Within DFT-PBEsol, TaY₃O₇ (space group Cmcm) is found to have a unit cell volume (44 atoms) of 566.2 Å³. Within DFT-r2SCAN, TiC (space group P6₃mc) is found to have a unit cell volume (Z = 6) of 133.7 Å³. Sn₂SSe (space group Fd-3m) was studied in PET-OMat-S (machine-learned potential), where its unit cell volume equals 1687 Å³, its number of formula units Z equals 16 and its volume per atom equals 26.36 Å³. Within DFT-r2SCAN, Ga₂CoY (space group Cmcm) is found to have a unit cell volume (16 atoms) of 275.7 Å³. Within DFT (LDA), CdGeSe₂ (space group I4/mcm) (remark: doubtful: it relaxed to a cell whose proportions differ from the given one's by over 8%) is found to have a unit cell volume of 360.2 Å³ and a number of formula units Z of 4. Within DFT-r2SCAN, Cu₃Nd₄Sb₈ (space group P-42m) is found to have a unit cell volume (15 atoms) of 380.7 Å³. Ir₁₁GaAg₁₂S₂₄ (space group P-3m1) was studied in r2SCANh, where its unit cell volume (48 atoms) equals 940.3 Å³. Ti3GeO8 (space group Immm) was studied in SevenNet-l3i5 (machine-learned potential), where its unit cell volume equals 251.1 Å³ and its number of formula units Z equals 2.